CdZn4S3Te2 [Imm2]
functional: GGA-PBEsol
unit cell volume: 470.3 Å³
number of formula units Z: 2

LuRu2Ga2B [P4/mmm]
functional: r²SCAN
unit cell volume: 91.59 Å³
number of formula units Z: 1
volume per atom: 15.26 Å³

BaMg₅Ag₂ [Immm]
functional: r²SCAN
unit cell volume: 409.9 Å³
number of atoms in the cell: 16

ScNbAl2 [I4/mmm]
functional: r²SCAN
unit cell volume: 141.0 Å³
number of formula units Z: 2

Hg₅SSeTe₃ [Cm]
functional: HISS
unit cell volume (20 atoms): 627.5 Å³
volume per atom: 31.37 Å³

Zr6TeSe5 [P-62m]
functional: HISS+SOC
unit cell volume (12 atoms): 242.3 Å³

Ca₃Cu₄Si₄ [Immm]
functional: r²SCAN
unit cell volume (22 atoms): 378.6 Å³

Pt₅PbP [P4/mmm]
functional: PET-OMat-S (machine-learned potential)
unit cell volume: 117.7 Å³
number of formula units Z: 1
volume per atom: 16.81 Å³

V₂CAs₂ [C2/m]
functional: BEEF-vdW
unit cell volume (10 atoms): 153.5 Å³

CaTa₂O₆ [P4/mmm]
functional: GGA-PBEsol
unit cell volume (9 atoms): 120.8 Å³

half-Heusler TiRhSb
functional: r2SCAN+D3(BJ)-ATM
unit cell volume (12 atoms): 225.4 Å³

Co₆OF₁₁ [Amm2]
functional: PBE+U
unit cell volume: 424.8 Å³
number of formula units Z: 2